{"compound": "tetragonal Fe-Ni-Pt compound Fe₂NiPt₉", "space_group": "P4/mmm", "method": "r²SCAN", "site-resolved magnetic moment (Fe) [μ_B]": 3.53, "site-resolved magnetic moment (Ni) [μ_B]": 0.86}
{"compound": "monoclinic lanthanum uranium plutonium nitride (La₂UPuN₆)", "space_group": "P2₁/c", "method": "r²SCAN", "site-resolved magnetic moment (Pu) [μ_B]": 1.93}